Simulation summary

the orthorhombic LiNiSn(011) surface (No. 59) (no spin) was studied in r2SCAN, where its electron work function equals 2.93 eV.
Within PBEsol, the orthorhombic Hf2CuSi4(171) surface (No. 63) is found to have an electron work function of 4.46 eV.
Within r2SCAN, the trigonal Li2In3Sn3(0001) surface (No. 164) is found to have an electron work function of 3.56 eV.
The (210) surface of NdPt (Pnma) (ending in Pt over Nd) was studied in r2SCAN, where its electron work function equals 3.16 eV.
the rhombohedral Hf7Ta9N24(40-41) surface (No. 148) was studied in r2SCAN, where its electron work function equals 3.63 eV.
the orthorhombic Nb2C(001) surface (No. 62) was studied in r2SCAN, where its electron work function equals 3.68 eV.
the orthorhombic CaLaFe2O6(100) surface (No. 31) (CaLaO2-terminated, with 2 O beneath) was studied in r2SCAN, where its electron work function equals 2.98 eV.
Within r2SCAN, the (001) surface of FeCo3Ga4 (P4/mmm) (ending in Fe over Ga) is found to have an electron work function of 4.32 eV.
the tetragonal NbAu4(101) surface (No. 87) (10.5 Å film) was studied in HSE06, where its electron work function equals 5.11 eV.
Within vdW-DF, the (11-20) surface of LaYNi4Sn2 (P-6m2) (6.5 Å film) is found to have an electron work function of 3.34 eV.
Within r2SCAN, the (110) surface of Fe2Co2Al (I4/mmm) is found to have an electron work function of 4.71 eV.
A (100)-cut slab of MgAg2Cu (about 10 Å thick ({110} on the underlying tetragonal axes), with Cd for the outermost Ag) was studied in vdW-DF, where its electron work function equals 3.56 eV.
Within r2SCAN, the (112) surface of Zr4CuAl (I422) is found to have an electron work function of 3.76 eV.
the rhombohedral IrO3(11-20) surface (No. 167) (9.6 Å film) was studied in r2SCAN+D3(BJ)-ATM, where its electron work function equals 6.74 eV.
the tetragonal Ta3In(110) surface (No. 123) (4.8 Å film) was studied in LDA, where its electron work function equals 4.95 eV.
Within r2SCAN, the monoclinic Y2Mn2Si2C(100) surface (No. 12) (terminated by a half layer of Y, with C beneath) is found to have an electron work function of 2.81 eV.
Within r2SCAN, the (11-20) surface of PdPo (P63/mmc) is found to have an electron work function of 4.50 eV.
the monoclinic Pt5Ge2(310) surface (No. 15) was studied in PBEsol, where its electron work function equals 5.15 eV.
the orthorhombic Pd2Ga(101) surface (No. 62) was studied in r2SCAN, where its electron work function equals 4.61 eV.
the orthorhombic Hf2NbIn(010) surface (No. 63) was studied in r2SCAN+rVV10, where its electron work function equals 4.68 eV.
the rhombohedral Mg2LaAu4Zn(11-20) surface (No. 166) (4.5 Å film) was studied in r2SCAN+D3(BJ)-ATM, where its electron work function equals 3.88 eV.
Within r2SCAN, the inverse perovskite Sc3InN(110) surface (ScInN-terminated, with 2 Sc beneath) is found to have an electron work function of 3.61 eV.
Within r2SCAN+rVV10, the hexagonal Sc2SbTe(10-10) surface (No. 194) is found to have an electron work function of 3.93 eV.
Within r2SCAN, the tetragonal ZrGa2Al(101) surface (No. 139) is found to have an electron work function of 4.32 eV.
the rhombohedral La2CoNiO6(11-20) surface (No. 148) (5.4 Å film) was studied in PBEsol, where its electron work function equals 5.12 eV.
Within r2SCAN+rVV10, the monoclinic CsHf2Te3Se(001) surface (No. 11) is found to have an electron work function of 0.77 eV.
the tetragonal YZn12(100) surface (No. 139) (terminated by a half layer of Zn, with Zn and 4 Zn beneath) was studied in r2SCAN, where its electron work function equals 4.41 eV.
Within r2SCAN, the trigonal LaZrNi2Ge2(10-11) surface (No. 164) (Ni-terminated, with Ge beneath) is found to have an electron work function of 3.61 eV.
The (001) surface of CaCrO3 (Pnma) (7.8 Å film) was studied in r2SCAN+rVV10 (remark: not the ground state), where its electron work function equals 5.23 eV.
The (100) surface of Sr2Sb2Te (I4/mmm) (6.4 Å film) was studied in r2SCAN+SOC, where its electron work function equals 3.84 eV.
Within r2SCAN, the rhombohedral Li2CuAl2(01-18) surface (No. 166) is found to have an electron work function of 3.62 eV.
The (112) surface of Mn2NiBe (P4/nmm) was studied in r2SCAN, where its electron work function equals 4.56 eV.